First-principles data

Compound; Symmetry; System; Functional; Remark; Result
BaSrIrCu; R3m, #160; -; r2SCAN+rVV10; -; computed electronic band gap Eg with SOC included 0.00 eV
La2HfO5; Cmcm, #63; zirconium-for-lanthanum substitution, 1/8 substitution; HSE06; -; "computed maximum gap around the Fermi energy 4.088 eV; computed energy gap between occupied and unoccupied states 0.736 eV; total magnetization of the cell 1 Bohr magnetons; max. atomic spin moment ms 0.032 Bohr magnetons"
YPS4; I41/acd, #142; -; HSE06; -; formation energy per atom -1.18 eV atom⁻¹
PrAsS; Pnma, #62; -; r2SCAN + spin-orbit coupling; The undoped crystal's own electrons and holes change the coefficient by 10 μV/K or more up to 10¹⁸ per cm³ at 300 K, up to 10¹⁹ at 600 K and up to 10²⁰ at 900 K, and the second set's often at heavier doping and lower temperature too. Those values, of which some even have their sign reversed, hang on the gap, and on giving electrons and holes the same relaxation time. r2SCAN usually makes a gap too narrow. In the DFT code and without spin-orbit coupling, HSE06 gives these bands a gap of 0.05 eV; "σ/τ at zero doping and T = 300 K 1.1 ×10¹⁸ per Ω m s; σ/τ at zero doping and T = 600 K 5.4 ×10¹⁸ per Ω m s; σ/τ at zero doping and T = 900 K 11 ×10¹⁸ per Ω m s"
a-Al–N–O (42.9 at.% Al, 14.3 at.% N and 42.9 at.% O); -; fluorine-for-oxygen substitution, avg. over sites, EF = 0 at the VBM, F2 and O2 molecule references; HSE06; "this method failed its lab check in oxides; a learned potential made the glass; the carrier often lies away from the defect"; defect formation enthalpy in charge state -1 5.56 eV
Ca6Si2O; P21/c, #14; -; r2SCAN; -; "elastic stiffness C11 83.6 GPa; elastic stiffness C12 21.1 GPa; elastic stiffness C13 26.6 GPa; elastic stiffness C22 48.2 GPa; elastic stiffness C23 13.6 GPa; elastic stiffness C33 86.0 GPa"
MgBeSn2As4; I-4; -; r2SCAN and r2SCAN+rVV10; -; "high-frequency dielectric constant ε∞ 11.0; ionic contribution to the dielectric constant 2.15; real part of the refractive index 3.31; birefringence δ 0.006; below-bandgap Fresnel reflectance 0.287; electronic polarizability αe 36.0 Å³ per formula unit"
CsMnO4; Pnma, #62; neutral manganese monovacancy, Mn-rich conditions; r2SCAN; -; energy of formation with atoms fixed at their unrelaxed positions 15.40 eV
Ba3MgPt2O9; P-3m1, #164; -; r2SCAN; -; computed band gap Eg 0.00 eV
orthorhombic CaBr2(010)/chalcopyrite CuInTe2(001) stack; -; -; r2SCAN+rVV10 with HSE06 band edges; -; "valence band offset of CaBr2 with respect to CuInTe2 -2.18 eV; conduction band offset of CaBr2 with respect to CuInTe2 2.87 eV"
4H-SiC; -; silicon monovacancy, Wyckoff position 2a (0, 0, 0); r2SCAN with HSE06 band edges; -; "double donor level (1+/2+) above Ev 1.43 eV; double donor level (1+/2+) below Ec 1.72 eV; double acceptor level (2−/1−) above Ev 2.52 eV; double acceptor level (2−/1−) below Ec 0.62 eV; triple acceptor level (3−/2−) above Ev 2.90 eV; triple acceptor level (3−/2−) below Ec 0.24 eV"
EuScZn4; Pmmm, #47; -; PBEsol; -; lowest optical-branch frequency at the BZ center (negative for an imaginary mode) 91.32 cm⁻¹
film of orthorhombic Si2N2O(100) on α-SnWO4(010); -; -; r2SCAN+rVV10; -; smallest cross-interface atomic separation 2.07 Å
MnGeTeO6; P-31c, #163; -; r2SCAN+U; -; "square root of the c-axis mean-square displacement (MSD) of Mn at 298 K 0.077 Å; root-mean-square displacement of manganese perpendicular to the c axis at 298 K 0.083 Å; square root of the c-axis mean-square displacement (MSD) of Ge at 298 K 0.072 Å; root-mean-square displacement of germanium perpendicular to the c axis at 298 K 0.056 Å; square root of the c-axis mean-square displacement (MSD) of Te at 298 K 0.066 Å; root-mean-square displacement of tellurium perpendicular to the c axis at 298 K 0.052 Å"
Li3PuTi2Se6; C2/m, #12; -; r2SCAN; -; centre of gravity of the occupied Se 4p states with respect to the Fermi energy -3.32 eV
Sr3NbFe2S9; P-3m1, #164; -; PBEsol; -; "mean density of states in a window of roughly ±0.4 eV centred on EF 0.558 states/eV per atom; degree of spin polarisation around EF -32.18 %; max. atomic spin moment ms 2.518 Bohr magnetons"